Computed values

Ba<sub>2</sub>NpVO<sub>6</sub> (Fm-3m, no. 225); r2SCAN meta-GGA; volume of the conventional unit cell 580.0 Å³; number of formula units Z 4
Se (P3<sub>2</sub>21, no. 154); MACE-MPA-0+D3(BJ) (machine-learned potential); unit cell volume 267.3 Å³; number of atoms in the cell 9
PbHg4Se2Te3 (R3m); GAM; cell volume (hexagonal axes) 1168 Å³; number of atoms in the cell 30
La<sub>3</sub>Sb<sub>2</sub>S (P-3m1, no. 164); MACE-MPA-0 (machine-learned potential); cell volume (6 atoms) 190.2 Å³
Sc<sub>2</sub>SeS<sub>2</sub> (Immm, no. 71); HSE06+D3; cell volume 216.0 Å³; number of atoms in the cell 10
orthorhombic lithium cobalt oxide LiCoO₂ (Pmmn); r2SCAN meta-GGA; conventional cell volume (Z = 2) 63.84 Å³
YVO3 (Pnma); r²SCAN+U+rVV10; cell volume V 224.0 Å³; number of atoms in the cell 20
Y<sub>4</sub>Bi<sub>2</sub>O<sub>11</sub> (C2, no. 5); r2SCAN meta-GGA; cell volume 454.9 Å³; number of atoms in the cell 34
Cs2SnGeCl6 (Pm); DFT (PBEsol); cell volume 338.3 Å³; number of formula units Z 1
WO2 (P63/mmc); HSE06+D3; volume of the conventional unit cell (6 atoms) 66.12 Å³
ScRhCu2 (P4/mmm); HSE06 hybrid DFT; volume of the unit cell (4 atoms) 56.65 Å³; volume per atom 14.16 Å³
Cs<sub>7</sub>SbTe<sub>2</sub> (Cmc2<sub>1</sub>, no. 36); r²SCAN+rVV10; unit cell volume (40 atoms) 2199 Å³
SrGeAs<sub>2</sub>O<sub>8</sub> (C2/m, no. 12); CAM-B3LYP; unit cell volume (24 atoms) 320.2 Å³
NbW4TiC6 (P-6m2); AM05; volume of the unit cell (Z = 1) 125.2 Å³
Li2SiTe3 (Imm2); DFT (PBEsol); conventional cell volume (12 atoms) 344.5 Å³
Rb<sub>2</sub>ThAu<sub>2</sub>Te<sub>4</sub> (C2/m, no. 12); DFT (PBEsol) (remark: doubtful); unit-cell volume (18 atoms) 620.4 Å³
Cu2ZrIn (Fm-3m); r2SCAN meta-GGA; conventional cell volume 260.5 Å³; number of formula units Z 4
beta-SrSi<sub>2</sub> (I4<sub>1</sub>/amd, no. 141); DFT (PBEsol); unit cell volume (Z = 4) 264.7 Å³
Cu<sub>3</sub>In<sub>2</sub>AlO<sub>6</sub> (C2/m, no. 12); MACE-MPA-0+D3(BJ) (machine-learned potential); unit cell volume (24 atoms) 303.5 Å³; volume per atom 12.65 Å³
ordered Ta<sub>0.5</sub>Nb<sub>0.5</sub>O<sub>2</sub> (P2<sub>1</sub>, no. 4); r2SCAN meta-GGA; unit cell volume (12 atoms) 140.3 Å³
AuZnGa (P-62m); r2SCAN meta-GGA; volume of the unit cell 150.7 Å³; number of atoms in the cell 9
Li<sub>2</sub>In (Cmcm, no. 63); r2SCAN meta-GGA; volume of the conventional unit cell 223.0 Å³; number of formula units Z 4
NiGa<sub>2</sub>Se<sub>4</sub> (I-42m, no. 121); r2SCAN meta-GGA; cell volume (14 atoms) 334.6 Å³
CaCdC<sub>2</sub>O<sub>6</sub> (R-3, no. 148); PET-OMAD-S (machine-learned potential); conventional cell volume (hexagonal axes) 353.5 Å³; number of atoms in the cell 30; volume per atom 11.78 Å³